Computed values

1. DyNbO4 (space group I41/amd): r²SCAN electronic permittivity 3.79, lowest optical vibration at Γ 86 cm⁻¹, highest vibration at Γ, with the longitudinal shift 912 cm⁻¹, mean frequency of the polar vibrations 183 cm⁻¹
2. AuGa<sub>3</sub>In (space group P2<sub>1</sub>/m): r²SCAN field gradient Vzz (In) 10.9 ×10²¹ V/m², field gradient's asymmetry (In) 0.68, quadrupole coupling size (In) 203 MHz, highest NQR line (In) 32.5 MHz
3. SiGe4 (space group R-3m), at 3 GPa: GGA-PBEsol (remark: doubtful: the gap is so narrow that the bands may be inverted) mean electron mass 0.28 electron masses
4. gallium nitride (10-10) [P6<sub>3</sub>mc]/ScAlCO(01-12) [R-3m] interface: r2SCAN+rVV10 work of separation 1.49 J/m², shortest distance across 1.89 Å, interface dipole 0.514 eV
5. AuO<sub>4</sub>Sb (space group I-4): PET-MAD-S 1.6 (machine-learned potential) lowest optical phonon at the zone centre (negative if imaginary) 154.8 cm⁻¹, mean lattice thermal conductivity at 300 K 9.777 W/(m K), lattice thermal conductivity across the c axis at 300 K 12.14 W/(m K), lattice thermal conductivity along the c axis at 300 K 5.050 W/(m K), mean lattice thermal conductivity at 300 K with a single isotope of each element 9.800 W/(m K)
6. InPd<sub>3</sub>Sn<sub>4</sub>Sr<sub>2</sub> (space group P-4m2): r²SCAN states at Fermi level with spin-orbit coupling 0.41 per eV per atom
7. Li2Sn2TeSe2 (space group R-3m): HSE06 with spin-orbit coupling calculated band gap 1.0 eV
8. GdHf4Fe5 (space group P4/mmm), double counting: fixed, bands: r2scan, kelvin: 600: r2SCAN+DMFT at 600 K with a fixed double counting magnetic ions' share of the states at the poorer edge of the gap by DMFT, taken as 0 if there is no gap or a wide band sets it 0.00 %
9. orthorhombic CsO<sub>4</sub>Re (001) surface, 2 O termination above Cs: r²SCAN tensile surface stress averaged over directions 0.2 N/m
10. La<sub>4</sub>N<sub>2</sub>Se<sub>3</sub> (space group C2/c): r2SCAN+rVV10 bulk modulus 68 GPa
11. Ge–Te–Se glass (19 at.% Ge, 47 at.% Te and 34 at.% Se): r2SCAN+rVV10 (remark: a learned potential made the glass) density 5.02 g/cm³
12. Mg2Au3Al5 (space group Cmc21): r²SCAN mean Bader charge (Mg) 1.61 e, mean Bader charge (Au) -3.35 e, mean Bader charge (Al) 1.37 e